First-principles data

According to r2SCAN meta-GGA, Mn7Si12 (I4_122) (remark: the magnetic order is undecided) has a magnetic moment per formula unit of 0.00 μB. At the SCAN level, CrNiAl2 (P4/mmm) (remark: other calculations of this phase find no net moment) shows a magnetic moment per formula unit of 2.49 μB.